Computed values

[HSE06] Zn2Ni3Si (R-3m, rhombohedral): wavenumber of the lowest-lying optical phonon at the Brillouin zone centre (negative if imaginary) = 55.11 cm^-1
[HSE06] lithium hydride (Fm-3m, cubic), structure from r2SCAN relaxation: computed E_g = 3.95 eV
[r2SCAN] Sr10N5Br4Cl (R-3m): density-of-states mass of conduction electrons = 1.3 m_e, 300 K effective density of conduction-band states N_C = 3.8e+19 cm⁻³, energy separation between the two lowest conduction bands = 0.03 eV, hole effective mass = 15 m_e, DOS effective mass m*_DOS (holes) = 29 m_e, hole effective density of states (Nv) at room temperature = 4e+21 cm⁻³
[r²SCAN+rVV10] KNp2I6 (P-31m, trigonal): Np local moment = 4.16 μ_B
[PBEsol] Ga2AlBP4 (R3m, rhombohedral), -1.5% isotropic strain within the (11-20) plane: wavenumber of the lowest-lying optical phonon at the Brillouin zone centre (negative if imaginary) = 66.27 cm^-1
[r2SCAN] Ni3Pt2Cu (C2/m, monoclinic): nickel 3d occupation number per atom = 8.8, centre of gravity of the occupied Ni 3d states with respect to the Fermi energy = -2.16 eV, platinum 5d occupation number per atom = 9.1, centre of gravity of the occupied Pt 5d states with respect to the Fermi energy = -3.72 eV, copper 3d occupation number per atom = 9.7, centre of gravity of the occupied Cu 3d states with respect to the Fermi energy = -2.75 eV
[r2SCAN] Ti3Ge (Pm-3n): Ti local moment = 0.37 μ_B, Ge local moment = -0.04 μ_B
[r2SCAN] YCu2Sn2 (P21/m, monoclinic): average atomic basin volume of yttrium from Bader analysis = 17.4 Å^3, average atomic basin volume of copper from Bader analysis = 16.8 Å^3, average atomic basin volume of tin from Bader analysis = 25.0 Å^3